Computed values

[DFT (r2SCAN)] substitutional Se on the As site at the TiN(001)/In₀.₅Ga₀.₅As(001) interface, 1.44×10¹⁴ per cm² (remark: the reference site may not be converged; an idealized interface; this method failed its lab check on Si and Ge): segregation energy (from the interior of In0.5Ga0.5As) = -1.16 eV
[DFT (r2SCAN)] Au/InP junction, Au(001) on InP(001), with Si_In at the interface, 1.43×10¹⁴ per cm² (remark: a nearly equal site gives another shift; the reference site may not be converged; an idealized interface; this method failed its lab check on Si and Ge): segregation energy (from the interior of InP) = -0.65 eV
[hybrid DFT (HSE06)] Mn-on-Ga or Mn-on-In substitutional defect at the interface of In₀.₅Ga₀.₅As on (001) InP, 1.43×10¹⁴ per cm²: segregation energy (from the interior of InP) = -0.10 eV, segregation energy (from the interior of In0.5Ga0.5As) = 0.05 eV, partition energy (inside In0.5Ga0.5As less inside InP) = -0.15 eV
[DFT (r2SCAN)] C in place of Si at the interface of HfSi2(010) on Si(001), 1.69×10¹⁴ per cm² (remark: another sort of site lies lower; the contact is strongly strained; a lone dopant may differ; an idealized interface; this method failed its lab check): segregation energy (from the interior of Si) = -0.37 eV, segregation energy (from the interior of HfSi2) = -1.22 eV, partition energy (inside HfSi2 less inside Si) = 0.85 eV
[DFT (r2SCAN)] NiSi₀.₅Ge₀.₅(010)//Si₀.₅Ge₀.₅(001) interface, Ga on Ge/Si site, 0.81×10¹⁴ per cm² (remark: an idealized interface; this method failed its lab check): segregation energy (from the interior of Si0.5Ge0.5) = -0.79 eV, segregation energy (from the interior of NiSi0.5Ge0.5) = 0.00 eV
[DFT (r2SCAN)] interstitial F at the type-A NiSi₂(111)/Si(111) interface, 0.49×10¹⁴ per cm² (remark: another sort of site lies lower; a nearly equal site gives another shift; an idealized interface; this method failed its lab check): segregation energy (from the interior of Si) = -0.20 eV, segregation energy (from the interior of NiSi2) = -1.50 eV, shift of the electron barrier (doped less clean) = 0.00 eV
[DFT (r2SCAN)] F as an interstitial at the interface of GaP on Si(001), 1.69×10¹⁴ per cm²: segregation energy (from the interior of Si) = -0.46 eV, segregation energy (from the interior of GaP) = -0.53 eV, partition energy (inside GaP less inside Si) = 0.08 eV
[hybrid DFT (HSE06)] B-doped TiC(111)/4H-SiC(0001) interface (B on Si site), 3.05×10¹⁴ per cm² (remark: the reference site may not be converged; a lone dopant may differ; an idealized interface; the same calculation in r2SCAN failed its lab check on Si and Ge): segregation energy (from the interior of 4H-SiC) = -2.12 eV
[DFT (r2SCAN)] TaSi₂(10-10)/Si(001) contact with Ge dopant atoms on interfacial Si sites, 0.56×10¹⁴ per cm² (remark: the contact is strongly strained; an idealized interface; this method failed its lab check): segregation energy (from the interior of Si) = -0.06 eV, segregation energy (from the interior of TaSi2) = -0.64 eV
[hybrid DFT (HSE06)] interstitial Cu at the Al₀.₂₅Ga₀.₇₅As/GaAs(001) interface, 1.56×10¹⁴ per cm²: segregation energy (from the interior of GaAs) = -0.09 eV, segregation energy (from the interior of Al0.25Ga0.75As) = 0.00 eV, partition energy (inside Al0.25Ga0.75As less inside GaAs) = -0.10 eV
[DFT (r2SCAN)] NiGe(101)/Ge(111) contact with Te dopant atoms on interfacial Ge sites, 1.79×10¹⁴ per cm² (remark: the reference site may not be converged; an idealized interface; this method failed its lab check): segregation energy (from the interior of Ge) = -2.55 eV, segregation energy (from the interior of NiGe) = -1.25 eV, partition energy (inside NiGe less inside Ge) = -1.30 eV
[hybrid DFT (HSE06)] NiGe(212)/Ge(001) contact with P dopant atoms on interfacial Ge sites, 1.55×10¹⁴ per cm² (remark: the contact is strongly strained; the reference site may not be converged; an idealized interface; the same calculation in r2SCAN failed its lab check): segregation energy (from the interior of Ge) = -1.16 eV, segregation energy (from the interior of NiGe) = -0.23 eV, partition energy (inside NiGe less inside Ge) = -0.94 eV